Calculated properties

amorphous Si93Mg7 oxynitride with 40% N
functional: r2SCAN+rVV10
remark: a learned potential made the glass
amorphous limit of thermal conductivity (Cahill–Pohl) at room temperature: 1.3 W/m·K
Cahill minimum lattice thermal conductivity κ_min at high temperature: 1.7 W/m·K
longitudinal wave velocity: 7.62 km s⁻¹
transverse acoustic velocity: 4.45 km s⁻¹

melt-quenched amorphous Ge36Sb31Te33 (at.%)
functional: r2SCAN+rVV10
remark: a learned potential made the glass; its conductivities tend to be high
amorphous limit of thermal conductivity (Cahill–Pohl) at room temperature: 0.32 W/m·K
Cahill minimum lattice thermal conductivity κ_min at high temperature: 0.33 W/m·K
longitudinal wave velocity: 2.73 km s⁻¹
transverse acoustic velocity: 1.53 km s⁻¹

melt-quenched amorphous Hf0.55Al0.45O0.71N0.71
functional: r2SCAN+rVV10
remark: a learned potential made the glass
amorphous limit of thermal conductivity (Cahill–Pohl) at room temperature: 1.0 W/m·K
Cahill minimum lattice thermal conductivity κ_min at high temperature: 1.2 W/m·K
longitudinal wave velocity: 5.50 km s⁻¹
transverse acoustic velocity: 2.95 km s⁻¹

melt-quenched amorphous C58Si16N14H12 (2.920 g/cm3)
functional: r2SCAN+rVV10
remark: a learned potential made the glass; the glass is under strong stress; the alloy has partly unmixed
amorphous limit of thermal conductivity (Cahill–Pohl) at room temperature: 1.9 W/m·K
Cahill minimum lattice thermal conductivity κ_min at high temperature: 3.7 W/m·K
longitudinal wave velocity: 12.0 km s⁻¹
transverse acoustic velocity: 6.86 km s⁻¹